NiIrF6 (space group R-3); r²SCAN+U; unit-cell volume (hexagonal axes, Z = 3) 290.9 Å³; volume per atom 12.12 Å³
SrLi2GeS2Se2 (space group C2); MS0; cell volume V 364.7 Å³; number of atoms in the cell 16; volume per atom 22.79 Å³
SnTiS4 (space group P-3m1); rev-vdW-DF2; unit cell volume 126.7 Å³; number of atoms in the cell 6
BiCaBaH (space group P-6m2); MACE-MPA-0 (machine-learned potential); unit cell volume 120.0 Å³; number of atoms in the cell 4
CdMg2Y3 (space group P-3m1); DFT-r2SCAN; volume of the conventional unit cell 162.7 Å³; number of formula units Z 1; volume per atom 27.11 Å³
Sn8Be7AgAs16 (space group I-4); r²SCANh; unit-cell volume (64 atoms) 1447 Å³
HgZn5Se6 (space group P3m1); PET-MAD-S 1.6+D3(BJ) (machine-learned potential); volume of the unit cell (12 atoms) 280.8 Å³
CuNd2NaS4 (space group Cmcm); DFT-r2SCAN; volume of the conventional unit cell (Z = 4) 755.2 Å³
SnCdAg2TeS2Se (space group Cm); DFT (LDA); volume of the unit cell (Z = 2) 413.8 Å³
In3Al2GaN6 (space group Cm); PBE+D3(BJ); cell volume (24 atoms) 317.9 Å³; volume per atom 13.25 Å³
Al3Au2CuHf3 (space group P-62m); DFT-r2SCAN; unit cell volume (9 atoms) 157.6 Å³
SbGaS3 (space group R3m); HSE06+D3; volume of the unit cell (hexagonal axes, Z = 3) 323.0 Å³; volume per atom 21.53 Å³
Cu2Pd (space group I4/mmm); DFT-PBEsol; unit cell volume 74.47 Å³; number of formula units Z 2; volume per atom 12.41 Å³
Ca2Sb2O7 (space group C2/m); SevenNet-0 (machine-learned potential); unit cell volume 368.7 Å³; number of atoms in the cell 22
PbGaV4 (space group P4/mmm); DFT-PBEsol; cell volume (Z = 1) 89.65 Å³
Ca2Ba2Li4SbAs3 (space group Cm); DFT-HSE06; unit cell volume (24 atoms) 591.6 Å³; volume per atom 24.65 Å³
GaInNSb (space group Pm); PET-OMat-S (machine-learned potential); conventional cell volume 185.3 Å³; number of formula units Z 2
Sn3SSeTe (space group P3m1); DFT-PBEsol; volume of the conventional unit cell 161.1 Å³; number of formula units Z 1
Na8Si7O18 (space group R-3m); DFT-r2SCAN; volume of the unit cell (hexagonal axes) 1102 Å³; number of formula units Z 3; volume per atom 11.13 Å³
B7As2Sb5 (space group R3m); DFT-r2SCAN; unit cell volume (hexagonal axes) 707.6 Å³; number of formula units Z 3
Mg3Eu4Ga2Sn3 (space group P63/mmc); PBE+U; unit cell volume 672.5 Å³; number of atoms in the cell 24
rock-salt LaAs (space group Fm-3m); DFT-PBE; cell volume V (Z = 4) 237.8 Å³
SnGeF4 (space group P21); optB86b-vdW; volume of the conventional unit cell 200.8 Å³; number of formula units Z 2; volume per atom 16.73 Å³
ZnPdLaCa (space group F-43m); revTPSS; unit-cell volume (16 atoms) 374.6 Å³